Sc$_2$MgIn intermetallic in Cmcm, no. 63; r²SCAN; volume of the conventional unit cell (Z = 4) 358.9 Å³; volume per atom 22.43 Å³
iron nickel zinc carbide Fe$_2$NiZnC in P4/mmm, no. 123; GGA-PBEsol; volume of the conventional unit cell (Z = 1) 51.48 Å³; volume per atom 10.30 Å³
Ba2Rh in P-3m1; LDA; volume of the conventional unit cell 108.6 Å³; number of atoms in the cell 3
BiSi$_2$O$_4$ in P$\bar{1}$, no. 2; r²SCAN; volume of the conventional unit cell (Z = 8) 1040 Å³
hafnium molybdenum boride HfMoB$_4$ in P6/mmm, no. 191; PET-OMAD-S (machine-learned potential); volume of the conventional unit cell 54.69 Å³; number of atoms in the cell 6
Fe3V2O8 in P-1; r²SCAN+U; volume of the conventional unit cell 142.3 Å³; number of formula units Z 1
lead tungsten oxide PbWO$_3$ in Pm$\bar{3}$m, no. 221; HSE; volume of the conventional unit cell 63.40 Å³; number of formula units Z 1; volume per atom 12.68 Å³
cadmium mercury selenide CdHgSe$_2$ in Cm, no. 8; HSE; volume of the conventional unit cell 468.3 Å³; number of formula units Z 4
Na$_2$NbNO$_6$ in R32, no. 155; SevenNet-l3i5 (machine-learned potential); volume of the conventional unit cell (hexagonal axes, 30 atoms) 453.2 Å³
yttrium scandium gallium nitride Y$_3$Sc$_3$GaN$_7$ in R3m, no. 160; LDA; volume of the conventional unit cell (hexagonal axes) 503.8 Å³; number of formula units Z 3; volume per atom 12.00 Å³
Ti$_3$V$_2$Sb(PO$_4$)$_6$ in R3, no. 146; r²SCAN+U; volume of the conventional unit cell (hexagonal axes) 1342 Å³; number of atoms in the cell 108
Pt$_2$S$_2$ClF$_3$ in P1, no. 1; rVV10; volume of the conventional unit cell 149.9 Å³; number of atoms in the cell 8
LaRuSn3 in I4mm; r²SCAN; volume of the conventional unit cell (10 atoms) 251.6 Å³; volume per atom 25.16 Å³
scandium indium nitride Sc$_2$InN in C2/m, no. 12; SOGGA11; volume of the conventional unit cell (Z = 2) 142.2 Å³
manganese nickel zinc boride Mn$_4$NiZnB$_4$ in Pmm2, no. 25; r²SCAN; volume of the conventional unit cell (Z = 1) 92.90 Å³; volume per atom 9.290 Å³
Co2Ni3Cu in P4/mmm; SevenNet-0 (machine-learned potential); volume of the conventional unit cell 67.65 Å³; number of atoms in the cell 6
bismuth manganese iron oxide Bi$_2$MnFeO$_6$ in P1, no. 1; HSE; volume of the conventional unit cell (Z = 1) 126.7 Å³
Cu$_2$ZrBi$_2$ intermetallic in P$\bar{3}$m1, no. 164; SOGGA11 (remark: doubtful: it relaxed to a cell whose proportions differ from the given one's by over 8%); volume of the conventional unit cell 114.4 Å³; number of atoms in the cell 5; volume per atom 22.88 Å³
CaMg$_2$PAs in P3m1, no. 156; PET-OMAD-S+D3(BJ) (machine-learned potential); volume of the conventional unit cell 105.1 Å³; number of formula units Z 1
calcium vanadium chromium oxide Ca$_2$V$_2$CrO$_8$ in C2/m, no. 12; PBE+U; volume of the conventional unit cell 320.6 Å³; number of formula units Z 2
NiCu$_3$ intermetallic in I4/mmm, no. 139; GGA-PBE; volume of the conventional unit cell (Z = 2) 93.18 Å³
RuSe2 in Pa-3; GGA-PBE; volume of the conventional unit cell 215.8 Å³; number of atoms in the cell 12
zirconium tungsten silicide ZrW$_3$Si$_4$ in Pmm2, no. 25; PET-OMAD-S (machine-learned potential) (remark: doubtful: it relaxed to a cell whose proportions differ from the given one's by over 8%); volume of the conventional unit cell (8 atoms) 124.0 Å³
rock-salt indium mononitride; GGA-PBEsol; volume of the conventional unit cell 100.4 Å³; number of formula units Z 4; volume per atom 12.55 Å³